First-principles data

Within PET-OMAD-S (machine-learned potential), NiAs-type MoN [P6₃/mmc, hexagonal] is found to have a unit cell volume (Z = 2) of 39.22 Å³ and a volume per atom of 9.805 Å³.
rhombohedral CsBrF₆ [R-3, rhombohedral] was studied in r2SCAN, where its unit cell volume (hexagonal axes, Z = 3) equals 431.3 Å³.
trigonal SrInFeF₆ [P3m1, trigonal] was studied in r2SCAN, where its unit-cell volume (Z = 1) equals 124.3 Å³ and its volume per atom equals 13.81 Å³.
K2AgIrBr6 [R-3] was studied in r²SCAN+rVV10, where its conventional cell volume (hexagonal axes) equals 838.5 Å³ and its number of formula units Z equals 3.
Within SCAN, B8 AlAs is found to have a cell volume V of 72.12 Å³ and a number of formula units Z of 2.
orthorhombic Ca₃GeS [Pnma, orthorhombic] was studied in MACE-MPA-0 (machine-learned potential), where its unit cell volume equals 567.2 Å³, its number of formula units Z equals 4 and its volume per atom equals 28.36 Å³.
double perovskite Ca₃WO₆ was studied in optB86b-vdW, where its volume of the conventional unit cell equals 256.4 Å³ and its number of formula units Z equals 2.
Within HSE12s, CaIr2B2 [Fddd] is found to have a unit cell volume of 578.2 Å³ and a number of formula units Z of 8.